According to HSE06 hybrid DFT, Ti₂Mo₂CN [Imm2, #44] has a cell volume of 146.8 Å³ and a number of atoms in the cell of 12.
At the r²SCAN+D3(BJ) level, Hf₄S₄Te₃Se [P1, #1] shows a conventional cell volume of 314.6 Å³, a number of atoms in the cell of 12 and a volume per atom of 26.21 Å³.
At the PET-MAD-S 1.6 (machine-learned potential) level, In₂AuGaP₄ [Pmm2, #25] shows a volume of the unit cell of 184.7 Å³ and a number of formula units Z of 1.
According to r2SCAN meta-GGA, InAlO₃ [P6₃/mmc, #194] has a volume of the conventional unit cell (Z = 2) of 108.9 Å³.
According to GGA-PBE, AlB2-type TiB₂ [P6/mmm, #191] has a unit cell volume (3 atoms) of 25.72 Å³.
At the r²SCAN+D3(BJ) level, AtIBr₂ [Cmc2₁, #36] shows a volume of the conventional unit cell of 638.9 Å³ and a number of atoms in the cell of 16.
According to r²SCAN+rVV10, BeNi₃S₄ [P-4m2, #115] has a cell volume of 121.6 Å³ and a number of atoms in the cell of 8.
At the MACE-MPA-0 (machine-learned potential) level, BSi2As [I-42d] shows a volume of the conventional unit cell of 258.1 Å³, a number of atoms in the cell of 16 and a volume per atom of 16.13 Å³.
According to rVV10, MnPtO₄ [P-1, #2] has a cell volume V of 68.50 Å³, a number of atoms in the cell of 6 and a volume per atom of 11.42 Å³.
At the r2SCAN meta-GGA level, InGaNSb [R3m, #160] shows a unit-cell volume (hexagonal axes) of 500.5 Å³ and a number of atoms in the cell of 24.
According to r2SCAN meta-GGA, KGdTe2 [R-3m] has a unit-cell volume (hexagonal axes) of 436.0 Å³, a number of atoms in the cell of 12 and a volume per atom of 36.33 Å³.
At the GGA-PBE level, TaNb [Pm-3m, #221] shows a cell volume of 36.37 Å³ and a number of atoms in the cell of 2.